Simulation summary

When Mg3Sb2 (P-3m1) is measured, the thermal conductivity is 1.4 W/(m K) (300 K).
Q: What does Boltzmann equation in r2SCAN give for trigonal Mg3Sb2 (temperature: 300)?
A: The orientation-averaged phonon thermal conductivity at 300 K from r²SCAN Boltzmann transport calculations is 1.36 W/m·K, the r2SCAN BTE phonon thermal conductivity κ_ph in the direction of poorest heat conduction at 300 K is 1.34 W/m·K, the highest-to-lowest directional ratio of lattice thermal conductivity κ_l at 300 K obtained by solving the BTE with r2SCAN force constants is 1.05, the r2SCAN BTE mode-averaged phonon linewidth normalized by frequency at 300 K is 7.22 % and the coherence fraction κ_C/(κ_P + κ_C) at 300 K from r2SCAN BTE calculations is 11.25 %.

Q: What does Boltzmann equation in r2SCAN give for AgBe2AlO4 (R-3m) (temperature: 300)?
A: The orientation-averaged phonon thermal conductivity at 300 K from r²SCAN Boltzmann transport calculations is 66.05 W/m·K, the lattice thermal conductivity along the least conductive direction at 300 K (r2SCAN) is 27.49 W/m·K, the κ_L,max/κ_L,min (r2SCAN, 300 K) is 3.1, the r2SCAN average phonon linewidth-to-frequency ratio at 300 K is 0.5 % and the coherence fraction κ_C/(κ_P + κ_C) at 300 K from r2SCAN BTE calculations is 0.49 %.

As measured, GaSb (F-43m) has a thermal conductivity of 0.33 W/(cm K) (zincblende).
Task: estimate the Boltzmann equation in r2SCAN result for zinc blende GaSb (temperature: 300).
Answer: orientation-averaged phonon thermal conductivity at 300 K from r²SCAN Boltzmann transport calculations 37.89 W/m·K, r2SCAN BTE phonon thermal conductivity κ_ph in the direction of poorest heat conduction at 300 K 37.89 W/m·K, highest-to-lowest directional ratio of lattice thermal conductivity κ_l at 300 K obtained by solving the BTE with r2SCAN force constants 1.00, r2SCAN BTE mode-averaged phonon linewidth normalized by frequency at 300 K 0.49 % and coherence fraction κ_C/(κ_P + κ_C) at 300 K from r2SCAN BTE calculations 0.44 %

Task: estimate the Boltzmann equation in r2SCAN result for Cu2ZnGeTeS3 (P1) (temperature: 300).
Answer: orientation-averaged phonon thermal conductivity at 300 K from r²SCAN Boltzmann transport calculations 6.15 W/m·K, r2SCAN BTE phonon thermal conductivity κ_ph in the direction of poorest heat conduction at 300 K 5.75 W/m·K, highest-to-lowest directional ratio of lattice thermal conductivity κ_l at 300 K obtained by solving the BTE with r2SCAN force constants 1.14, r2SCAN BTE mode-averaged phonon linewidth normalized by frequency at 300 K 2.80 % and coherence fraction κ_C/(κ_P + κ_C) at 300 K from r2SCAN BTE calculations 1.77 %

Q: What does Boltzmann equation in r2SCAN give for Be2AlF7 (C2) (temperature: 300, grain: 20)?
A: The orientation-averaged phonon thermal conductivity at 300 K from r²SCAN Boltzmann transport calculations is 8.47 W/m·K, the r2SCAN BTE phonon thermal conductivity κ_ph in the direction of poorest heat conduction at 300 K is 6.81 W/m·K, the highest-to-lowest directional ratio of lattice thermal conductivity κ_l at 300 K obtained by solving the BTE with r2SCAN force constants is 1.58, the r2SCAN BTE mode-averaged phonon linewidth normalized by frequency at 300 K is 1.39 %, the coherence fraction κ_C/(κ_P + κ_C) at 300 K from r2SCAN BTE calculations is 4.00 % and the mean phonon thermal conductivity κ_ph at 300 K and 20 nm grain size calculated with the r2SCAN functional is 4 W/m·K.

Task: estimate the Boltzmann equation in r2SCAN result for CsBaVSe4 (Pnma) (temperature: 300).
Answer: orientation-averaged phonon thermal conductivity at 300 K from r²SCAN Boltzmann transport calculations 0.23 W/m·K, r2SCAN BTE phonon thermal conductivity κ_ph in the direction of poorest heat conduction at 300 K 0.18 W/m·K, highest-to-lowest directional ratio of lattice thermal conductivity κ_l at 300 K obtained by solving the BTE with r2SCAN force constants 1.77, r2SCAN average phonon linewidth-to-frequency ratio at 300 K 7.9 % and off-diagonal share of κ_lat at 300 K with the r2SCAN meta-GGA 45 %

Q: What does Boltzmann equation in r2SCAN give for Nd2PdPtO5 (P41) (temperature: 300)?
A: The orientation-averaged phonon thermal conductivity at 300 K from r²SCAN Boltzmann transport calculations is 6.23 W/m·K, the lattice thermal conductivity along the least conductive direction at 300 K (r2SCAN) is 6.00 W/m·K, the highest-to-lowest directional ratio of lattice thermal conductivity κ_l at 300 K obtained by solving the BTE with r2SCAN force constants is 1.11, the r2SCAN BTE mode-averaged phonon linewidth normalized by frequency at 300 K is 1.08 % and the coherence fraction κ_C/(κ_P + κ_C) at 300 K from r2SCAN BTE calculations is 6.89 %.

Q: What does Boltzmann equation in r2SCAN+rVV10 give for PoSe2 (P-3m1) (temperature: 300)?
A: The orientation-averaged phonon thermal conductivity at 300 K from r²SCAN Boltzmann transport calculations is 4.71 W/m·K, the r2SCAN BTE phonon thermal conductivity κ_ph in the direction of poorest heat conduction at 300 K is 1.53 W/m·K, the highest-to-lowest directional ratio of lattice thermal conductivity κ_l at 300 K obtained by solving the BTE with r2SCAN force constants is 4.13, the r2SCAN BTE mode-averaged phonon linewidth normalized by frequency at 300 K is 2.34 % and the coherence fraction κ_C/(κ_P + κ_C) at 300 K from r2SCAN BTE calculations is 1.61 %.